Calculated properties

formula & symmetry & theory & linear specific heat coefficient [mJ/(mol K²)] \\
\hline
monoclinic Pd5B & P21/c & PBEsol with the coupling to phonons & 4.98 \\
trigonal ZrCa2N2 & P-3m1 & PBEsol with the coupling to phonons & 5.02 \\